Calculated properties

When LiPuIr [P4/nmm] is calculated with r2SCAN meta-GGA, the sizes of spin moments (with spin-orbit coupling, Pu) is 4.25 μB and the sizes of spin moments (with spin-orbit coupling, Ir) is 0.20 μB.
When MoPt4 [I4/m] is calculated with PET-OMat-S (machine-learned potential), the energy of formation is -0.30 eV per atom.
We ran r2SCAN meta-GGA on a (110) slab of Ba2PbSc2S6 [C2/c] and found that its surface energy is 0.57 J/m².
When MgTaCu4 [F-43m] is calculated with r2SCAN+SOC, the density of states within about 0.2 eV of the Fermi level is 0.631 states/eV per atom.
We ran r2SCAN meta-GGA on Sr3YMg4 [P4/mmm] and found that its permittivity at 633 nm (ε1) is -3.5 and its permittivity at 633 nm (ε2) is 10.
When CaGa2Te4 [Cccm] is calculated with DFT (PBEsol), the volume is 30.2 Å³ per atom.
We ran r2SCAN shifted to the HSE06 gap on KNb13O33 [C2/m] and found that its refractive index at long wavelengths is 2.15, its electronic permittivity is 4.62, its refractive index at 589 nm is 2.23, its birefringence at long wavelengths is 0.075, its birefringence at 589 nm is 0.088 and its Abbe number is 21.
We ran r2SCAN + SOC on electron transport in SrAlSiN3 [P21] and found that its highest power factor over relaxation time (300 K) is 20 ×10¹⁰ W/(m K² s), its highest power factor over relaxation time (600 K) is 42 ×10¹⁰ W/(m K² s) and its highest power factor over relaxation time (900 K) is 63 ×10¹⁰ W/(m K² s).
When TiW [P21/m] is calculated with r2SCAN meta-GGA, the energy of formation is 0.03 eV per atom.
We ran r2SCAN meta-GGA on La2MnCo2 [Immm] and found that its volume is 20.7 Å³ per atom.
When YBi3Te6 [P21/m] is calculated with r2SCAN meta-GGA, the r2SCAN gap without the coupling is 0.80 eV.
When a Nd atom occupying a Sc lattice site in ordered Sc0.25Al0.75N [Cm] (under the most favorable growth conditions for the defect) is calculated with r2SCAN with HSE06 band edges (remark: further charges may be stable), the formation energy with Fermi level at valence band top (charge 0) is 1.65 eV.